[r²SCAN+rVV10 with independent particles and HSE06's gap, where absorption reaches 1 per μm] Lu₆PtCl₁₀ (P1̄, No. 2) (remark: by direct transitions alone, 0.20 eV above the indirect gap): photon energy at which absorption reaches 1 per μm = 1.59 eV
[r²SCAN with independent particles and HSE06's gap, where absorption reaches 1 per μm] SrMg₂MoN₄ (I4̄2m, No. 121) (remark: by direct transitions alone, 0.05 eV above the indirect gap): photon energy at which absorption reaches 1 per μm = 3.45 eV